Computed values

Q: What does DFT-r2SCAN give for Mg6SeS5 in #12?
A: The max. phonon frequency is 394 cm^-1, the frequency of the highest longitudinal optical (LO) mode at the Γ point is 394 cm^-1, the average phonon frequency ⟨ω⟩ is 216 cm^-1, the first-moment Debye temperature is 415 K, the largest gap in the vibrational density of states (VDOS) is 0 cm^-1 and the vibrational energy at 0 K is 40.2 meV atom⁻¹.

Task: estimate the DFT-r2SCAN result for NbZrO4 in #109 (remark: has imaginary modes; may be too low, without LO-TO splitting).
Answer: max. phonon frequency 709 cm^-1

Q: What does r2SCAN+U give for calcite-type FeBO3?
A: The max. phonon frequency is 1348 cm^-1, the frequency of the highest longitudinal optical (LO) mode at the Γ point is 1343 cm^-1, the average phonon frequency ⟨ω⟩ is 540 cm^-1, the first-moment Debye temperature is 1037 K, the largest gap in the vibrational density of states (VDOS) is 274 cm^-1 and the vibrational energy at 0 K is 100.5 meV atom⁻¹.
When it is measured, the Debye temperature is 830.2 K (single crystal, 298 K, from elastic constants, Hill average from single-crystal elastic constants, Brillouin scattering).

Q: What does DFT-r2SCAN give for IrAl3 in P63/mmc?
A: The max. phonon frequency is 464 cm^-1, the average phonon frequency ⟨ω⟩ is 246 cm^-1, the first-moment Debye temperature is 473 K, the largest gap in the vibrational density of states (VDOS) is 11 cm^-1, the vibrational energy at 0 K is 45.8 meV atom⁻¹ and the cv at 298 K is 0.319 J/g·K.

Q: What does DFT-r2SCAN give for Tc5Si3 in #140?
A: The max. phonon frequency is 535 cm^-1, the average phonon frequency ⟨ω⟩ is 230 cm^-1, the first-moment Debye temperature is 442 K, the largest gap in the vibrational density of states (VDOS) is 0 cm^-1, the vibrational energy at 0 K is 42.8 meV atom⁻¹ and the cv at 298 K is 0.309 J/g·K.

Q: What does DFT-r2SCAN give for Dy(SeO3)Cl in Pnma?
A: The max. phonon frequency is 909 cm^-1, the frequency of the highest longitudinal optical (LO) mode at the Γ point is 909 cm^-1, the average phonon frequency ⟨ω⟩ is 305 cm^-1, the first-moment Debye temperature is 585 K, the largest gap in the vibrational density of states (VDOS) is 98 cm^-1 and the vibrational energy at 0 K is 56.7 meV atom⁻¹.

Q: What does DFT-r2SCAN give for GaCo4CuSe8 in #216?
A: The max. phonon frequency is 307 cm^-1, the average phonon frequency ⟨ω⟩ is 195 cm^-1, the first-moment Debye temperature is 374 K, the largest gap in the vibrational density of states (VDOS) is 7 cm^-1, the vibrational energy at 0 K is 36.3 meV atom⁻¹ and the cv at 298 K is 0.322 J/g·K.

Q: What does r2SCAN+U give for Cr3Zn2O8 in #186?
A: The max. phonon frequency is 716 cm^-1, the average phonon frequency ⟨ω⟩ is 387 cm^-1, the first-moment Debye temperature is 742 K, the largest gap in the vibrational density of states (VDOS) is 0 cm^-1, the vibrational energy at 0 K is 72.0 meV atom⁻¹ and the cv at 298 K is 0.577 J/g·K.

Task: estimate the DFT-r2SCAN result for SnGeO4 in I41md.
Answer: max. phonon frequency 831 cm^-1, average phonon frequency ⟨ω⟩ 411 cm^-1, first-moment Debye temperature 789 K, largest gap in the vibrational density of states (VDOS) 13 cm^-1, vibrational energy at 0 K 76.5 meV atom⁻¹ and cv at 298 K 0.418 J/g·K

Q: What does DFT-r2SCAN give for SnCuLa3S7 in #173?
A: The max. phonon frequency is 395 cm^-1, the frequency of the highest longitudinal optical (LO) mode at the Γ point is 395 cm^-1, the average phonon frequency ⟨ω⟩ is 185 cm^-1, the first-moment Debye temperature is 354 K, the largest gap in the vibrational density of states (VDOS) is 37 cm^-1 and the vibrational energy at 0 K is 34.3 meV atom⁻¹.

Task: estimate the r2SCAN+rVV10 result for SnSrOSe in #62.
Answer: max. phonon frequency 598 cm^-1 and frequency of the highest longitudinal optical (LO) mode at the Γ point 598 cm^-1

Task: estimate the r2SCAN+rVV10 result for TaF5 in #62.
Answer: max. phonon frequency 761 cm^-1, frequency of the highest longitudinal optical (LO) mode at the Γ point 761 cm^-1, average phonon frequency ⟨ω⟩ 301 cm^-1, first-moment Debye temperature 578 K, largest gap in the vibrational density of states (VDOS) 139 cm^-1 and vibrational energy at 0 K 56.0 meV atom⁻¹